We ran r2SCAN+U shifted to the HSE06 gap on manganese(II) hexafluorotitanate (MnTiF6) (Fm-3m, No. 225) and found that its onset of direct absorption at 10 per μm is 5.15 eV, its direct absorption at 589 nm is 0.00 per μm and its efficiency of an ideal solar cell 0.5 μm thick by direct absorption is 0.0 %. We ran mBEEF on a (001) slab of In2Te (C2/m, No. 12) (12.4-Å-thick slab) and found that its density of states within about 0.2 eV of the Fermi level is 0.234 states/eV per atom. When ordered Ti3Ta0.5Nb0.5 (P21/m, No. 11) (periodic 2/2 multilayer) is calculated with PET-OMAD-S (machine-learned potential) (remark: doubtful: it relaxed to a cell whose proportions differ from the given one's by over 8%), the bulk modulus is 124 GPa. When YCu2Ge2 (P4/nmm, No. 129) is calculated with r2SCAN meta-GGA, the interband ε2 (0.5 eV) is 67, the interband ε2 (0.75 eV) is 30, the interband ε2 (1 eV) is 22, the interband ε2 (1.25 eV) is 17, the interband ε2 (1.5 eV) is 19 and the interband ε2 (2 eV) is 19. When RbTl2Zn2F7 (I4/mmm, No. 139) is calculated with r2SCAN shifted to the HSE06 gap, the onset of direct absorption at 1 per μm is 5.17 eV, the calculated onset above band gap is 0.01 eV, the onset of direct absorption at 10 per μm is 5.19 eV, the direct absorption at 589 nm is 0.00 per μm and the efficiency of an ideal solar cell 0.5 μm thick by direct absorption is 0.0 %. When V3Ru2Ga2 (R-3m, No. 166) is calculated with r2SCAN meta-GGA, the log moment slope with log volume is 8.16 and the hydrostatic bulk modulus is 194 GPa. We ran r2SCAN meta-GGA on Co4PdS8 (C2/m, No. 12) and found that its magnetic moment is 0.00 μB/atom. When Cu5O2(PO4)2 (P-1) is calculated with r2SCAN meta-GGA, the mean Bader basin volume (Cu) is 10.8 Å³, the mean Bader basin volume (P) is 2.8 Å³ and the mean Bader basin volume (O) is 13.4 Å³.